formula, space group, method, result
HfZrNiSi₃, Amm2, DFT (r2SCAN), unit cell volume 195.0 Å³; number of atoms in the cell 12
RbGdSeS, P2/m, hybrid DFT (HSE06), unit cell volume 239.1 Å³; number of formula units Z 2; volume per atom 29.89 Å³
CdGa₄As₄Te, R3m, DFT (r2SCAN), "unit cell volume (hexagonal axes, Z = 3) 744.8 Å³"
IrPtAl3, P3m1, DFT (PBE), unit cell volume (Z = 1) 80.26 Å³
YbSiO₃, Pm3̄m, DFT (r2SCAN), unit cell volume (5 atoms) 46.85 Å³
BaPb3O4, P-62c, DFT (PBEsol), unit cell volume 324.1 Å³; number of formula units Z 2
antimony(III) oxide fluoride, P2₁2₁2₁, DFT (r2SCAN), unit cell volume 208.7 Å³; number of formula units Z 4
stannite CuZn2GaSe4, I-42m, DFT (r2SCAN), unit cell volume 356.3 Å³; number of atoms in the cell 16
Ra₄Ba₂Hf₅TiO₁₈, Amm2, DFT (r2SCAN), unit cell volume 880.2 Å³; number of formula units Z 2; volume per atom 14.67 Å³
VTcSi4, P21/m, DFT (r2SCAN), unit cell volume (12 atoms) 159.8 Å³
Na₂₃Ba₆B₃₀, P4/mmm, DFT (r2SCAN), unit cell volume 1308 Å³; number of atoms in the cell 59
TaAs2, C2/m, DFT (r2SCAN), unit cell volume (12 atoms) 216.6 Å³
Ca₃SbO, Pm3̄m, DFT (r2SCAN), unit cell volume (Z = 1) 109.4 Å³; volume per atom 21.88 Å³
Ta₂Cu₃Ge, P6₃/mmc, DFT (r2SCAN), unit cell volume 165.2 Å³; number of atoms in the cell 12; volume per atom 13.77 Å³
SnGeO4, P-421m, hybrid DFT (HSE06), unit cell volume 127.2 Å³; number of formula units Z 2; volume per atom 10.60 Å³
In3GaAs4, Pm-3m, DFT (PBEsol), unit cell volume 173.8 Å³; number of atoms in the cell 8; volume per atom 21.72 Å³
NaCl-type sodium bromide, -, PET-OMAD-S (machine-learned potential), unit cell volume 208.9 Å³; number of formula units Z 4
LaAgNiZn, R3m, DFT (r2SCAN), "unit cell volume (hexagonal axes, Z = 3) 243.5 Å³"
Y₃RhZn₂, P4/mmm, WC, unit cell volume (Z = 1) 126.1 Å³
Mn₂SiSe₄, Cmmm, r²SCAN+rVV10, unit cell volume (Z = 2) 295.4 Å³
TaCo₄Al₅, P4/mmm, vdW-DF2, unit cell volume (10 atoms) 131.3 Å³; volume per atom 13.13 Å³
Cu₅Al₄, I4/mmm, MACE-MPA-0 (machine-learned potential), unit cell volume 239.4 Å³; number of atoms in the cell 18
IrPdGe, P4/nmm, WC, unit cell volume 92.54 Å³; number of formula units Z 2
Cd₃S₂Te, P3̄m1, DFT (PBEsol), unit cell volume 262.4 Å³; number of formula units Z 2
VClF₂, Pnma, DFT (r2SCAN), unit cell volume 273.8 Å³; number of atoms in the cell 16; volume per atom 17.11 Å³
Cu₄SnO₄, P1, r²SCAN+rVV10, unit cell volume 792.7 Å³; number of atoms in the cell 72
Ag₂HgGeS₂Se₂, Fmm2, PET-MAD-S 1.6 (machine-learned potential), unit cell volume 795.6 Å³; number of formula units Z 4
scandium orthoniobate, P4̄m2, SCAN+rVV10, unit cell volume (Z = 1) 62.88 Å³
uranium trisilicide, Pm3̄m, DFT (PBEsol), unit cell volume (4 atoms) 63.20 Å³
Sr3B2S6, C2/c, r²SCAN+rVV10, unit cell volume 1012 Å³; number of formula units Z 4
cinnabar (mercury(II) sulfide), -, HSE06+D3(BJ), unit cell volume 137.8 Å³; number of formula units Z 3
Al₅As₃Se₃, Cm, hybrid DFT (HSE06), unit cell volume 529.5 Å³; number of formula units Z 2